{"formula": "(C4H10O2N)Cl·H2O", "sg": "#1", "xc": "r2SCAN+rVV10 shifted to the HSE06 gap", "zero-frequency electronic refractive index": 1.57, "electronic contribution to the dielectric constant": 2.48, "real part of the complex refractive index at 589 nm": 1.59, "long-wavelength birefringence": 0.065, "birefringence (λ = 589 nm)": 0.067, "Abbe number V_d": 62}
{"formula": "TaAgK2S4", "sg": "#70", "xc": "r2SCAN+rVV10 shifted to the HSE06 gap", "zero-frequency electronic refractive index": 2.14, "electronic contribution to the dielectric constant": 4.59, "real part of the complex refractive index at 589 nm": 2.25, "long-wavelength birefringence": 0.113, "birefringence (λ = 589 nm)": 0.131, "Abbe number V_d": 14}
{"formula": "CuF3", "sg": "#167", "xc": "r2SCAN shifted to the HSE06 gap", "zero-frequency electronic refractive index": 2.01, "electronic contribution to the dielectric constant": 4.06, "real part of the complex refractive index at 589 nm": 2.15, "long-wavelength birefringence": 0.044, "birefringence (λ = 589 nm)": 0.056, "Abbe number V_d": 9.1}
{"formula": "AgCs2Sb", "sg": "#63", "xc": "r2SCAN+rVV10 shifted to the HSE06 gap", "zero-frequency electronic refractive index": 2.59, "electronic contribution to the dielectric constant": 6.73, "real part of the complex refractive index at 589 nm": 3.34, "long-wavelength birefringence": 0.371, "birefringence (λ = 589 nm)": 1.027, "optical absorption edge at 1 μm⁻¹ (direct transitions only) [eV]": 1.96}
{"formula": "KYbS2O8", "sg": "#2", "xc": "r2SCAN shifted to the HSE06 gap", "zero-frequency electronic refractive index": 1.61, "electronic contribution to the dielectric constant": 2.60, "real part of the complex refractive index at 589 nm": 1.63, "long-wavelength birefringence": 0.041, "birefringence (λ = 589 nm)": 0.048, "Abbe number V_d": 47}
{"formula": "CrInZnS4", "sg": "#74", "xc": "r2SCAN shifted to the HSE06 gap", "zero-frequency electronic refractive index": 2.61, "electronic contribution to the dielectric constant": 6.81, "real part of the complex refractive index at 589 nm": 2.81, "long-wavelength birefringence": 0.035, "birefringence (λ = 589 nm)": 0.038, "optical absorption edge at 1 μm⁻¹ (direct transitions only) [eV]": 2.83}
{"formula": "BaAg2SiTe2S2", "sg": "Fmm2", "xc": "r2SCAN+rVV10 shifted to the HSE06 gap", "zero-frequency electronic refractive index": 2.62, "electronic contribution to the dielectric constant": 6.87, "real part of the complex refractive index at 589 nm": 2.88, "long-wavelength birefringence": 0.185, "birefringence (λ = 589 nm)": 0.250, "optical absorption edge at 1 μm⁻¹ (direct transitions only) [eV]": 2.50}
{"formula": "K4Y3ScO8", "sg": "R-3m", "xc": "r2SCAN shifted to the HSE06 gap", "zero-frequency electronic refractive index": 1.81, "electronic contribution to the dielectric constant": 3.28, "real part of the complex refractive index at 589 nm": 1.84, "long-wavelength birefringence": 0.070, "birefringence (λ = 589 nm)": 0.076, "Abbe number V_d": 42}